As4Se2S3 (C2/c)
functional: r2SCAN+rVV10 shifted to the HSE06 gap
refractive index at 589 nm approximately along c*: 3.09
refractive index along the b axis at 589 nm: 3.30
index of refraction at 8° to the a-axis for a wavelength of 589 nm: 4.46

C28H36S2 (P-1)
functional: r2SCAN+rVV10 shifted to the HSE06 gap
RI at 589 nm (45° from the c axis): 1.62
refractive index for 589 nm light polarised at an angle of 44° to the b-axis: 1.92
index of refraction at 35° to the a-axis for a wavelength of 589 nm: 2.18

Rb2VF5 (P4/mmm)
functional: r2SCAN+U shifted to the HSE06 gap
ordinary-ray index of refraction at a wavelength of 589 nm: 1.45
index of refraction along c at a wavelength of 589 nm: 1.42

Ca2Te3O8 (C2/c)
functional: r2SCAN shifted to the HSE06 gap
index of refraction at 41° to the a-axis for a wavelength of 589 nm: 1.82
refractive index along the b axis at 589 nm: 1.84
RI at 589 nm (35° from the c axis): 1.95

Na2HTeSO5F3 (P21/c)
functional: r2SCAN shifted to the HSE06 gap
refractive index along the b axis at 589 nm: 1.59
index of refraction at 24° to the a-axis for a wavelength of 589 nm: 1.64
RI at 589 nm (25° from the c axis): 1.68

Pb6(BAs4O16)(AsO4) (P-4)
functional: r2SCAN shifted to the HSE06 gap
ordinary-ray index of refraction at a wavelength of 589 nm: 1.98
index of refraction along c at a wavelength of 589 nm: 1.99

RbUO2(NO3)3 (R-3c)
functional: r2SCAN shifted to the HSE06 gap
ordinary-ray index of refraction at a wavelength of 589 nm: 1.73
index of refraction along c at a wavelength of 589 nm: 1.56

Pb6CdTeO10 (C2221)
functional: r2SCAN shifted to the HSE06 gap
n_a(589 nm): 2.41
refractive index along the b axis at 589 nm: 2.44
index of refraction along c at a wavelength of 589 nm: 2.45

AuIn2S3Cl (R-3m)
functional: r2SCAN shifted to the HSE06 gap
ordinary-ray index of refraction at a wavelength of 589 nm: 2.92
index of refraction along c at a wavelength of 589 nm: 2.63

Sr2Pb2Cu3CmO8 (P2/m)
functional: r2SCAN shifted to the HSE06 gap
RI at 589 nm (8° from the c axis): 2.60
refractive index along the b axis at 589 nm: 2.79
principal refractive index at 589 nm (axis close to the bc-plane normal): 2.79

GaMoO4 (I41md)
functional: r2SCAN+U shifted to the HSE06 gap
ordinary-ray index of refraction at a wavelength of 589 nm: 2.63
index of refraction along c at a wavelength of 589 nm: 2.55

TiAs2O7 (C2/c)
functional: r2SCAN shifted to the HSE06 gap
index of refraction at 6° to the a-axis for a wavelength of 589 nm: 1.92
refractive index along the b axis at 589 nm: 1.96
refractive index at 589 nm approximately along c*: 2.01